First-principles data

CdNa₄Tl₃ [P4̄m2] | r2SCAN | bulk resistivity times mean free path along the axis where the product is largest 41.5 ×10⁻¹⁶ Ω m²
Sr2Pt3AgGe4 [P-4m2] | r2SCAN | bulk resistivity times mean free path along the axis where the product is largest 40.3 ×10⁻¹⁶ Ω m²
Ge₄Pt [P4/nbm] | r2SCAN | bulk resistivity times mean free path along the axis where the product is largest 13.6 ×10⁻¹⁶ Ω m²
Al₅Co₄Ni [P4/mmm] | r2SCAN | bulk resistivity times mean free path along the axis where the product is largest 17.7 ×10⁻¹⁶ Ω m²
As₂HfTi₃ [I4mm] | r2SCAN | bulk resistivity times mean free path along the axis where the product is largest 42.5 ×10⁻¹⁶ Ω m²
Ce2InGe2 [P4/mbm] | r2SCAN | bulk resistivity times mean free path along the axis where the product is largest 63.3 ×10⁻¹⁶ Ω m²
Ba₄Ir₂O₉ [P3̄m1] | r2SCAN | bulk resistivity times mean free path along the axis where the product is largest 563 ×10⁻¹⁶ Ω m² | transport spin polarization Pt -100 %
IrRh₂V [Cmcm] | r2SCAN | bulk resistivity times mean free path along the axis where the product is largest 11.9 ×10⁻¹⁶ Ω m²
In₅Pt₂Sr [Immm] | r2SCAN | bulk resistivity times mean free path along the axis where the product is largest 28.1 ×10⁻¹⁶ Ω m²
NiRh3Pt4 [I4/mmm] | r2SCAN | bulk resistivity times mean free path along the axis where the product is largest 6.78 ×10⁻¹⁶ Ω m² | transport spin polarization Pt -20 %
In₄IrRh [P4/mmm] | r2SCAN | bulk resistivity times mean free path along the axis where the product is largest 24.5 ×10⁻¹⁶ Ω m²
AgIn₅Y [P4/mmm] | r2SCAN | bulk resistivity times mean free path along the axis where the product is largest 18.3 ×10⁻¹⁶ Ω m²